Within RPA+ on r²SCAN's orbitals, hydrogen hopping between interstitial positions in silicon (singly positive) is found to have a migration barrier (in all three dimensions) of 0.51 eV.
Oxygen hopping between interstitial positions in cadmium telluride (net charge 0) was studied in CCSD(T) embedded in RPA+ (remark: this method missed its lab check), where its migration barrier (in all three dimensions) equals 1.02 eV.
S migration by the vacancy mechanism in GaAs (zinc-blende, on As's site, paired with a vacancy of As, charge -2) was studied in HSE06 (remark: this method missed its lab check), where its migration barrier (in all three dimensions) equals 3.06 eV.
Within HSE06 on a learned potential's paths, fluorine hopping between interstitial positions in Ba2Mn2OSe2F2 (space group I4/mmm) (ion charge: -1, path: the easiest) is found to have a migration barrier of 0.31 eV.
Within r2SCAN, zinc hopping between interstitial positions in wurtzite beryllia (doubly positive) is found to have a migration barrier (within the (0 0 1) plane) of 1.08 eV and a upper bound on the migration barrier (in all three dimensions) of 1.47 eV.
Within r2SCAN, vacancy-mediated boron diffusion on the carbon sublattice in 3C-silicon carbide (singly positive) (remark: this method missed its lab check) is found to have a migration barrier (in all three dimensions) of 5.63 eV.
Within CCSD(T) embedded in RPA+, O migration by the vacancy mechanism in Al2O3 (θ-phase, charge +2) (remark: not checked against measurements) is found to have a migration barrier (one hop, over the shortest distance, 2.54 Å) of 1.90 eV.
Within r²SCAN+U on a learned potential's paths, Co migration by the vacancy mechanism in Co2SiO4 (space group Pnma) (charge: 2, path: the easiest) is found to have a migration barrier of 0.72 eV.
Within r²SCAN on a learned potential's paths, Rh migration by the interstitial mechanism in Mg3Rh4Al (space group P4/mmm) (path: the easiest) is found to have a migration barrier of 0.09 eV.
Within RPA+ on HSE06's orbitals, C migration by the interstitial mechanism in Si2N2O (orthorhombic, charge 0) (remark: At the highest saddle the closed shell isn't the lowest electronic state; this method missed its lab check) is found to have a migration barrier (in all three dimensions) of 3.64 eV.
Within CCSD(T) embedded in RPA+, Li migration by the vacancy mechanism in LiTaO3 (rhombohedral, charge -1) (remark: not checked against measurements) is found to have a migration barrier (one hop, over the shortest distance, 3.75 Å) of 1.34 eV.
C migration by the interstitial mechanism in AlAs (zinc-blende, charge -2) was studied in RPA+ on HSE06's orbitals, where its migration barrier (in all three dimensions) equals 0.99 eV.
Within HSE06, vacancy-mediated carbon diffusion on the nitrogen sublattice in hexagonal boron nitride (net charge 0) is found to have a migration barrier (in all three dimensions) of 6.14 eV and a top of the highest hop in which the guest moves of 5.23 eV.
Mg migration by the interstitial mechanism in MgFe2PdO6 (space group R3) (charge: 2, path: the easiest) was studied in r²SCAN+U on a learned potential's paths, where its migration barrier equals 2.27 eV.
Within r2SCAN, vacancy-mediated aluminum diffusion on the tungsten sublattice in tungsten is found to have a migration barrier (in all three dimensions) of 2.13 eV, a top of the highest hop in which the guest moves of 0.68 eV, an activation energy of diffusion of 5.55 eV, a vacancy formation energy of 3.67 eV and a solute-vacancy binding energy (positive if they attract) of 0.25 eV.
Within HSE06 on a learned potential's paths, O migration by the vacancy mechanism in YScO3 (space group Pnma) (charge: -2, path: the easiest) is found to have a migration barrier of 0.53 eV.